Computed values

We ran DFT (r2SCAN) on V₇Sn (#139) and found that its states at the Fermi level is 0.94 per eV per atom.
When YPdPt₂Ga₂ (#164) is calculated with DFT (r2SCAN), the states at the Fermi level is 0.37 per eV per atom.
When Sr₂Au₄InGa₃ (#115) is calculated with DFT (r2SCAN), the states at the Fermi level is 0.41 per eV per atom.
When Th4Sb3N4 (Amm2) is calculated with DFT (r2SCAN), the states at the Fermi level is 0.13 per eV per atom.
We ran DFT (r2SCAN) on MnZn₅ (#38) and found that its states at the Fermi level is 0.39 per eV per atom.
We ran DFT (r2SCAN) on MgNiRuGa (#47) and found that its states at the Fermi level is 0.35 per eV per atom.
When LaAgSi₂ (#63) is calculated with DFT (r2SCAN), the states at the Fermi level is 0.26 per eV per atom.
When Li₃Ba₂CdBi₄ (#115) is calculated with r2SCAN+rVV10, the states at the Fermi level is 0.081 per eV per atom.
When Ho₃Cu₄Si₄ (#71) is calculated with DFT (r2SCAN), the states at the Fermi level is 0.20 per eV per atom.
We ran DFT (r2SCAN) on Zr₂GaC MAX phase and found that its states at the Fermi level is 0.30 per eV per atom.
When Y₃AgS (#62) is calculated with r2SCAN+rVV10, the states at the Fermi level is 0.56 per eV per atom.
We ran r2SCAN+U on Cs2Co3RhF12 (C2/m) and found that its states at the Fermi level is 0.45 per eV per atom.
We ran DFT (r2SCAN) on ScCu₄P₂ (#166) and found that its states at the Fermi level is 0.18 per eV per atom.
When TaFe₂Ni₉ (#123) is calculated with DFT (r2SCAN), the states at the Fermi level is 0.49 per eV per atom.
We ran DFT (r2SCAN) on Cu₉Al₂Ge (#123) and found that its states at the Fermi level is 0.27 per eV per atom.
We ran r2SCAN+rVV10 on HgInBr (#129) and found that its states at the Fermi level is 0.11 per eV per atom.